Calculated properties

orthorhombic Y3RhPt2GaSn2 (Amm2) | r2SCAN meta-GGA | L* (CIELAB colour) 75 | a* coordinate in CIELAB color space -3 | CIELAB yellow-blue coordinate b* 1 | CIELAB chroma C* 3
tetragonal RbNa2Ba2H5Br2 (I4/mmm) | r²SCAN+U ΔSCF, scaled to measurement | Ce³⁺ 4f→5d_1 excitation energy 3.24 eV | Ce³⁺ 5d–4f emission energy 2.62 eV
Cs2AuNbS4 (Fddd) | r²SCAN+rVV10 | calculated E_g^dir (with SOC) 2.09 eV
PaBr11 (P-1) | r²SCAN+rVV10 | hole effective mass along a direction 18° from [011] 3.9 mₑ | hole effective mass along a direction 22° from [10−1] 5.3 mₑ | hole effective mass m_h* at 26° from the b* axis 8.4 mₑ
NbGa (Cmcm) | DFT-LDA | lowest zone-centre optic mode frequency (negative when imaginary) 97.57 1/cm
cubic GaP(100) on a spinel MgIn2S4(100) substrate | r²SCAN+rVV10 | work of separation 2.27 J/m2 | minimum interfacial distance 2.32 Å | potential step due to the interface dipole 0.38 eV
trigonal ScInPbI6 (P312) | SevenNet-l3i5 (machine-learned potential) | compression modulus 8 GPa
CaLaPdAu (F-43m) | revTPSS | enthalpy of formation -0.7 eV/atom
Na2PtSe2 (Cmc21) | r2SCAN meta-GGA | mean Na Bader volume 9.8 Å3 | mean Pt Bader volume 26.4 Å3 | mean Se Bader volume 33.4 Å3
rhombohedral CaCO3(10-14) on an orthorhombic Si2N2O(110) substrate | r²SCAN+rVV10 | work of separation 1.61 J/m2 | minimum interfacial distance 1.73 Å | potential step due to the interface dipole -1.66 eV
tetragonal YPuO2Te (I4mm) | r2SCAN meta-GGA | hole effective density of states (Nv) at 300 K 8.1e+20 cm^-3 | energy offset ΔE to the next same-spin valence band 0.28 eV | energy distance to the opposite-spin VBM 1.02 eV
Pd8Te (I4/mmm), dilute Al solute | r2SCAN meta-GGA (remark: it replaces Te; with a chemical potential of -1.25 eV for the replaced atom) | solution energy referenced to the solute's elemental chemical potential -2.72 eV